Computed values

HSE06 run on gallium mononitride, nearest-neighbor As_N–N_i pair finished: ε(+1/0) − Ev = 1.93 eV, Ec − ε(+1/0) = 1.27 eV
r2SCAN+rVV10 with HSE06 band edges run on HgCd2S3 (Cc), point defect Er_Hg (remark: 4f levels left out) finished: ε(+1/0) − Ev = 1.51 eV, Ec − ε(+1/0) = 0.01 eV